{"compound": "Rb3V5O14", "space_group": "P31m", "method": "DFT-r2SCAN", "band gap pressure coefficient [meV/GPa]": 17.0, "theoretical dE_g/d ln V [eV]": -0.44, "theoretical volume deformation potential of the minimum direct band gap [eV]": -0.42, "bulk modulus of elasticity [GPa]": 25.7}
{"compound": "chalcopyrite silver thiogallate", "method": "DFT-r2SCAN", "band gap pressure coefficient [meV/GPa]": 46.8, "theoretical dE_g/d ln V [eV]": -3.20, "theoretical volume deformation potential of the minimum direct band gap [eV]": -3.20, "bulk modulus of elasticity [GPa]": 68.4, "measured": "bulk modulus 66.8 GPa"}
{"compound": "Sc3MoO6", "space_group": "R-3", "method": "r2SCAN+U", "band gap pressure coefficient [meV/GPa]": -4.3, "theoretical dE_g/d ln V [eV]": 0.80, "theoretical volume deformation potential of the minimum direct band gap [eV]": 0.70, "relative change in magnetic moment per unit volumetric strain, (dM/M)/(dV/V)": 0.13, "bulk modulus of elasticity [GPa]": 185}
{"compound": "AgO", "space_group": "P21/c", "method": "DFT-r2SCAN", "band gap pressure coefficient [meV/GPa]": -22.8, "theoretical dE_g/d ln V [eV]": 1.66, "theoretical volume deformation potential of the minimum direct band gap [eV]": 0.40, "bulk modulus of elasticity [GPa]": 72.8}
{"compound": "PtCrTaO6", "space_group": "P42nm", "method": "r2SCAN+U", "band gap pressure coefficient [meV/GPa]": 1.2, "theoretical dE_g/d ln V [eV]": -0.28, "theoretical volume deformation potential of the minimum direct band gap [eV]": -0.11, "relative change in magnetic moment per unit volumetric strain, (dM/M)/(dV/V)": 0.24, "bulk modulus of elasticity [GPa]": 244}
{"compound": "SrPbSiS4", "space_group": "P21/m", "method": "r2SCAN+rVV10", "band gap pressure coefficient [meV/GPa]": -48.1, "theoretical dE_g/d ln V [eV]": 1.86, "theoretical volume deformation potential of the minimum direct band gap [eV]": 0.66, "bulk modulus of elasticity [GPa]": 38.7}
{"compound": "cubic inverse perovskite Ca3GeO", "method": "DFT-r2SCAN", "band gap pressure coefficient [meV/GPa]": -22.0, "theoretical dE_g/d ln V [eV]": 1.42, "theoretical volume deformation potential of the minimum direct band gap [eV]": 1.42, "bulk modulus of elasticity [GPa]": 64.6}
{"compound": "Mg4CdSe5", "space_group": "P3m1", "method": "r2SCAN+rVV10", "band gap pressure coefficient [meV/GPa]": 48.5, "theoretical dE_g/d ln V [eV]": -2.49, "theoretical volume deformation potential of the minimum direct band gap [eV]": -2.49, "bulk modulus of elasticity [GPa]": 51.2}
{"compound": "TiAuIn", "space_group": "F-43m", "method": "DFT-r2SCAN", "band gap pressure coefficient [meV/GPa]": 5.5, "theoretical dE_g/d ln V [eV]": -0.64, "theoretical volume deformation potential of the minimum direct band gap [eV]": -1.28, "bulk modulus of elasticity [GPa]": 118}
{"compound": "Rb3PdF5", "space_group": "P4/mbm", "method": "DFT-r2SCAN", "band gap pressure coefficient [meV/GPa]": 16.8, "theoretical dE_g/d ln V [eV]": -0.46, "theoretical volume deformation potential of the minimum direct band gap [eV]": -0.51, "bulk modulus of elasticity [GPa]": 27.5}
{"compound": "PtIn6Ga2O8", "space_group": "Fm-3m", "method": "DFT-r2SCAN", "band gap pressure coefficient [meV/GPa]": 22.9, "theoretical dE_g/d ln V [eV]": -3.30, "theoretical volume deformation potential of the minimum direct band gap [eV]": -3.16, "bulk modulus of elasticity [GPa]": 144}
{"compound": "BaSrYBiO6", "space_group": "P222", "method": "DFT-r2SCAN", "band gap pressure coefficient [meV/GPa]": 53.2, "theoretical dE_g/d ln V [eV]": -6.84, "theoretical volume deformation potential of the minimum direct band gap [eV]": -6.84, "bulk modulus of elasticity [GPa]": 129}
{"compound": "Ho3CuGeS7", "space_group": "P63", "method": "DFT-r2SCAN", "remark": "4f levels left out", "band gap pressure coefficient [meV/GPa]": 30.2, "theoretical dE_g/d ln V [eV]": -1.93, "theoretical volume deformation potential of the minimum direct band gap [eV]": -1.95, "bulk modulus of elasticity [GPa]": 63.9}
{"compound": "SrZnAsF", "space_group": "P4/nmm", "method": "DFT-r2SCAN", "band gap pressure coefficient [meV/GPa]": 6.9, "theoretical dE_g/d ln V [eV]": -0.41, "theoretical volume deformation potential of the minimum direct band gap [eV]": -0.41, "bulk modulus of elasticity [GPa]": 59.5}
{"compound": "Gd2Si2O7", "space_group": "P21/c", "method": "DFT-r2SCAN", "band gap pressure coefficient [meV/GPa]": 45.4, "theoretical dE_g/d ln V [eV]": -6.15, "theoretical volume deformation potential of the minimum direct band gap [eV]": -6.25, "relative change in magnetic moment per unit volumetric strain, (dM/M)/(dV/V)": 0.01, "bulk modulus of elasticity [GPa]": 136}
{"compound": "Ca2FeTaO6", "space_group": "P21/m", "method": "r2SCAN+U", "band gap pressure coefficient [meV/GPa]": -1.2, "theoretical dE_g/d ln V [eV]": 0.22, "theoretical volume deformation potential of the minimum direct band gap [eV]": -0.11, "relative change in magnetic moment per unit volumetric strain, (dM/M)/(dV/V)": 0.05, "bulk modulus of elasticity [GPa]": 173}
{"compound": "BaOsF6", "space_group": "R-3", "method": "DFT-r2SCAN", "band gap pressure coefficient [meV/GPa]": -3.8, "theoretical dE_g/d ln V [eV]": 0.16, "theoretical volume deformation potential of the minimum direct band gap [eV]": 0.19, "relative change in magnetic moment per unit volumetric strain, (dM/M)/(dV/V)": 0.02, "bulk modulus of elasticity [GPa]": 41.4}
{"compound": "BaMn2O4(O2)2", "space_group": "Fddd", "method": "DFT-r2SCAN", "band gap pressure coefficient [meV/GPa]": -32.3, "theoretical dE_g/d ln V [eV]": 1.25, "theoretical volume deformation potential of the minimum direct band gap [eV]": 1.33, "relative change in magnetic moment per unit volumetric strain, (dM/M)/(dV/V)": 0.24, "bulk modulus of elasticity [GPa]": 38.7}
{"compound": "MoTeSe", "space_group": "R3m", "method": "r2SCAN+rVV10", "band gap pressure coefficient [meV/GPa]": -83.1, "theoretical dE_g/d ln V [eV]": 3.04, "theoretical volume deformation potential of the minimum direct band gap [eV]": -0.86, "bulk modulus of elasticity [GPa]": 36.5}
{"compound": "AlVO4 (aluminium vanadate)", "space_group": "I-4", "method": "DFT-r2SCAN", "band gap pressure coefficient [meV/GPa]": 344, "theoretical dE_g/d ln V [eV]": -2.10, "theoretical volume deformation potential of the minimum direct band gap [eV]": -0.71, "bulk modulus of elasticity [GPa]": 6.1}
{"compound": "Y6TaO12", "space_group": "R-3", "method": "DFT-r2SCAN", "band gap pressure coefficient [meV/GPa]": 2.5, "theoretical dE_g/d ln V [eV]": -0.41, "theoretical volume deformation potential of the minimum direct band gap [eV]": -0.20, "relative change in magnetic moment per unit volumetric strain, (dM/M)/(dV/V)": 0.15, "bulk modulus of elasticity [GPa]": 163}
{"compound": "Sr6SeS5", "space_group": "C2/m", "method": "r2SCAN+rVV10", "band gap pressure coefficient [meV/GPa]": -38.9, "theoretical dE_g/d ln V [eV]": 2.06, "theoretical volume deformation potential of the minimum direct band gap [eV]": 1.62, "bulk modulus of elasticity [GPa]": 52.9}
{"compound": "PdS2O7 (palladium(II) disulfate)", "space_group": "P21/c", "method": "DFT-r2SCAN", "band gap pressure coefficient [meV/GPa]": -119, "theoretical dE_g/d ln V [eV]": 2.39, "bulk modulus of elasticity [GPa]": 20.0}
{"compound": "C9H6N6", "space_group": "P-1", "method": "r2SCAN+rVV10", "band gap pressure coefficient [meV/GPa]": -154, "theoretical dE_g/d ln V [eV]": 1.96, "theoretical volume deformation potential of the minimum direct band gap [eV]": 1.86, "bulk modulus of elasticity [GPa]": 12.7}
{"compound": "ScInW2O8", "space_group": "P-3m1", "method": "r2SCAN+U", "band gap pressure coefficient [meV/GPa]": -269, "theoretical dE_g/d ln V [eV]": 8.86, "theoretical volume deformation potential of the minimum direct band gap [eV]": 8.77, "bulk modulus of elasticity [GPa]": 33.0}
{"compound": "Sc2Se2S", "space_group": "C2/m", "method": "DFT-r2SCAN", "band gap pressure coefficient [meV/GPa]": -74.7, "theoretical dE_g/d ln V [eV]": 3.84, "theoretical volume deformation potential of the minimum direct band gap [eV]": 3.28, "bulk modulus of elasticity [GPa]": 51.4}
{"compound": "KLiS", "space_group": "P4/nmm", "method": "DFT-r2SCAN", "band gap pressure coefficient [meV/GPa]": 163, "theoretical dE_g/d ln V [eV]": -5.00, "theoretical volume deformation potential of the minimum direct band gap [eV]": -5.24, "bulk modulus of elasticity [GPa]": 30.6}
{"compound": "LiMoO2(AsO4)", "space_group": "Pna21", "method": "DFT-r2SCAN", "band gap pressure coefficient [meV/GPa]": 32.3, "theoretical dE_g/d ln V [eV]": -2.41, "theoretical volume deformation potential of the minimum direct band gap [eV]": -2.05, "bulk modulus of elasticity [GPa]": 74.4}
{"compound": "AgIrTe2", "space_group": "R-3m", "method": "r2SCAN+rVV10", "band gap pressure coefficient [meV/GPa]": -28.0, "theoretical dE_g/d ln V [eV]": 2.11, "theoretical volume deformation potential of the minimum direct band gap [eV]": 0.65, "bulk modulus of elasticity [GPa]": 75.5}
{"compound": "InSnF3", "space_group": "Cm", "method": "r2SCAN+rVV10", "band gap pressure coefficient [meV/GPa]": -216, "theoretical dE_g/d ln V [eV]": 1.98, "theoretical volume deformation potential of the minimum direct band gap [eV]": 0.59, "bulk modulus of elasticity [GPa]": 9.2}
{"compound": "MgNiPt2O6", "space_group": "Cmmm", "method": "r2SCAN+U", "band gap pressure coefficient [meV/GPa]": 12.8, "theoretical dE_g/d ln V [eV]": -2.77, "theoretical volume deformation potential of the minimum direct band gap [eV]": -3.49, "bulk modulus of elasticity [GPa]": 217}
{"compound": "TaNb2O7F", "space_group": "Cmmm", "method": "DFT-r2SCAN", "band gap pressure coefficient [meV/GPa]": 12.7, "theoretical dE_g/d ln V [eV]": -3.06, "theoretical volume deformation potential of the minimum direct band gap [eV]": -3.63, "bulk modulus of elasticity [GPa]": 241}